compound	symmetry	system	functional	remark	result
Ti$_3$Co$_2$Cu	P4/mmm, No. 123	+1.5% isotropic strain within the (001) plane	EAM (force field)	-	wavenumber of the lowest-lying optical phonon at the Brillouin zone centre (negative if imaginary) 128.6 cm⁻¹
BaBi6O4(PO4)4	P-1	-	r2SCAN	-	main Raman peak position 170 cm⁻¹; percent area of the most intense Raman band 9; scattering efficiency of the strongest Raman line 83 ×10⁻⁹ per cm per sr; total Raman scattering efficiency S 910 ×10⁻⁹ per cm per sr; average electronic contribution to the dielectric constant 4.15
TiNiGa	P6$_3$/mmc, No. 194	-	r2SCAN	-	ε$_2$ at 0.5 eV excluding the intraband (Drude) term 45; ε$_2$ at 0.75 eV excluding the intraband (Drude) term 29; ε$_2$ at 1 eV excluding the intraband (Drude) term 34; ε$_2$ at 1.25 eV excluding the intraband (Drude) term 27; ε$_2$ at 1.5 eV excluding the intraband (Drude) term 25; ε$_2$ at 2 eV excluding the intraband (Drude) term 17
Co$_3$Ga$_4$	R$\bar{3}$m, No. 166	-	r2SCAN	-	volume dependence of the magnetic moment, ∂ln m/∂ln V 7.69; bulk modulus of elasticity 141 GPa
CsMoOBr2F3	C2/m	(112) surface	r²SCAN+rVV10	perhaps lowered by a distortion	surface energy σ 0.16 J/m^2
CsNdTe2	R-3m	-	HSE06	-	intrinsic electrical conductivity divided by the relaxation time at 900 K 9.4e-05 ×10¹⁸ per Ω m s
NbIrSi	Pnma, No. 62	-	r2SCAN	metallic, and in good metals electrons carry most of the heat	ratio of bulk to shear moduli (K/G) 1.96; longitudinal wave speed c$_L$ 6.13 km/s; transverse sound velocity 3.38 km/s; average sound velocity 3.77 km/s; T$_D$ 457 K; κ$_L$,min 1.2 W/mK
ordered Sn$_{0.25}$Si$_{0.25}$Ge$_{0.5}$	P3m1, No. 156	under biaxial strain of +3% in the (0001) plane, other dimensions fixed	HSE06	-	calculated E$_g$ 0.00 eV
K7Nb(SO4)6	R-3	-	r²SCAN shifted to the HSE06 gap	-	energy at which direct absorption first reaches 1 per micrometre 4.51 eV; calculated energy difference ΔE (absorption onset minus band gap) 0.01 eV; energy at which direct absorption first reaches 10 per micrometre 4.82 eV; absorption coefficient at 589 nm from direct transitions 0.00 per μm; limiting efficiency of a 0.5-micrometre-thick solar cell based on the direct absorption spectrum 0.0 %
KCuO	I4/mmm, No. 139	-	r2SCAN	-	per-atom electron population of the occupied K(3p) states 6.0; barycentre of the filled part of the K 3p band referenced to the valence band edge E$_v$ -13.71 eV; per-atom electron population of the occupied Cu(3d) states 9.6; barycentre of the filled part of the Cu 3d band referenced to the valence band edge E$_v$ -1.80 eV; per-atom electron population of the occupied O(2p) states 5.2; barycentre of the filled part of the O 2p band referenced to the valence band edge E$_v$ -3.42 eV
NbW$_3$S$_7$Se	P3m1, No. 156	at 2 GPa	optB88-vdW	-	calculated E$_g$ 0.00 eV
Mn$_3$Sn	P6$_3$/mmc, No. 194	-	r2SCAN	-	sound velocity, longitudinal 4.24 km/s; shear wave velocity 2.43 km/s; T$_D$ 315 K
YIn$_3$S$_6$	P2$_1$/m, No. 11	S self-interstitial (S$_\text{i}$)	r²SCAN with HSE06 band edges	-	(+2/0) transition level above the valence band 0.86 eV; (+2/0) transition level below the conduction band 1.12 eV
Cu$_2$AgP$_2$	P$\bar{1}$, No. 2	-	r²SCAN+rVV10	-	theoretical density 6.33 g/cm3; energy above the convex hull of competing phases 176 meV atom⁻¹; cohesion energy 3.64 eV/atom; N(E$_F$) 0.31 per eV per atom
LaY$_2$Mg$_3$	P4/mmm, No. 123	-	r2SCAN	-	reflectance (λ = 450 nm) 56 %; reflectance (λ = 550 nm) 55 %; reflectance (λ = 633 nm) 57 %; reflectance (λ = 650 nm) 58 %
Th3SiBi2	Fddd	(010) surface	r2SCAN	-	r2SCAN molecular adsorption energy of NH$_3$ -1.08 eV